Ru4HgPb (P-6m2) by DFT (PBE) (remark: doubtful; another spin order may be lower) -> magnetic moment 2.30 μB per formula unit
CuFeCoSn2 (Pmma) by vdW-DF2 (remark: another spin order may be lower) -> magnetic moment 1.46 μB per formula unit
RhMnSe4 (P-1) by DFT (LDA) (remark: another spin order may be lower) -> magnetic moment 2.68 μB per formula unit
tetragonal Heusler Rh2FeSb by WC -> magnetic moment 3.34 μB per formula unit
AgGaSeS (Pna2_1) by DFT (PBE) -> magnetic moment 0.00 μB per formula unit
Sc2MgO (R-3m) by DFT (r2SCAN) -> magnetic moment 0.00 μB per formula unit
VRuF6 (R-3) by AM05 -> magnetic moment 1.00 μB per formula unit
CaCu2P2 (I4/mmm) by r2SCAN+rVV10 -> magnetic moment 0.00 μB per formula unit
CdTh(AsO4)2 (I-4) by r2SCAN+rVV10 -> magnetic moment 0.00 μB per formula unit
PdO2 (Pnnm) by r2SCAN+rVV10 -> magnetic moment 0.00 μB per formula unit
BaCl3 (R-3m) by DFT (PBE) -> magnetic moment 1.0 μB per formula unit
Zn8In7BP8S8 (P1) by hybrid DFT (HSE06) -> magnetic moment 0.00 μB per formula unit
BaTiO3 (R-3m) by DFT (r2SCAN) -> magnetic moment 0.00 μB per formula unit
MgMnGe (P4/nmm) by DFT (PBEsol) (remark: other calculations of this phase find no net moment) -> magnetic moment 1.95 μB per formula unit
NiAlF6 (C2/m) by hybrid DFT (HSE06) (remark: another spin order may be lower) -> magnetic moment 1.00 μB per formula unit
Mg6Cd6PbSn11P24 (C2) by HSEsol -> magnetic moment 0.00 μB per formula unit
TaV2S5Se (P3m1) by rVV10 (remark: another spin order may be lower) -> magnetic moment 1.78 μB per formula unit
MnRuPtAl (F-43m) by DFT (r2SCAN) (remark: other calculations of this phase find no net moment) -> magnetic moment 4.10 μB per formula unit
Fe3CoSn4 (Im-3m) by DFT (r2SCAN) (remark: not the ground state) -> magnetic moment 5.17 μB per formula unit
Rb2MnF4 (Fmmm) by DFT (PBEsol) -> magnetic moment 0.00 μB per formula unit
B2 TiCo by DFT (r2SCAN) -> magnetic moment 0.89 μB per formula unit
Cs3Ac2PaTe6 (C2/m) by r2SCAN+rVV10 -> magnetic moment 0.00 μB per formula unit
NiAl2S4 (R-3m) by r2SCAN+rVV10 -> magnetic moment 0.00 μB per formula unit
Mn2Mo3O8 (R3m) by r2SCAN+U+rVV10 -> magnetic moment 0.00 μB per formula unit